{"formula": "NaTl2CrF6", "sg": "Fm-3m", "xc": "DFT (r2SCAN)", "cell volume (40 atoms) [Å³]": 596.0, "volume per atom [Å³]": 14.90}
{"formula": "PbCN2", "sg": "Pnma", "xc": "DFT (r2SCAN)", "unit cell volume [Å³]": 257.8, "number of atoms in the cell": 16}
{"formula": "Mg3HfPd4Cd2", "sg": "C2/m", "xc": "DFT-PBEsol", "volume of the conventional unit cell (Z = 2) [Å³]": 344.2}
{"formula": "Pd3CoPtNi5", "sg": "Pm", "xc": "SevenNet-l3i5 (machine-learned potential)", "volume of the conventional unit cell (Z = 1) [Å³]": 128.8, "volume per atom [Å³]": 12.88}
{"formula": "HfV2Ta6C6", "sg": "Immm", "xc": "DFT-PBEsol", "unit cell volume (30 atoms) [Å³]": 371.0}
{"formula": "Ta2Sn", "sg": "I4/mmm", "xc": "AM05", "unit-cell volume [Å³]": 111.6, "number of atoms in the cell": 6, "volume per atom [Å³]": 18.61}
{"formula": "KCuU2V2O12", "sg": "Pc", "xc": "DFT (r2SCAN)", "volume of the conventional unit cell (36 atoms) [Å³]": 584.6}
{"formula": "Y5Tl2Bi2", "sg": "Cmce", "xc": "r²SCAN+rVV10", "volume of the conventional unit cell (Z = 4) [Å³]": 1050}